## FeSrTeO6 (space group C2), temp. 300 K
r2SCAN+U results
phonon thermal conductivity: 6.3 W m⁻¹ K⁻¹
isotopically pure lattice thermal conductivity: 6.3 W m⁻¹ K⁻¹
lattice contribution to the thermal conductivity with 100 nm grains: 4.5 W m⁻¹ K⁻¹
thermal diffusivity due to phonons: 2.8 mm²/s
volumetric heat capacity at constant volume: 2.28 MJ/(m³ K)
heat-capacity-weighted mean anharmonic linewidth relative to frequency (%): 1.5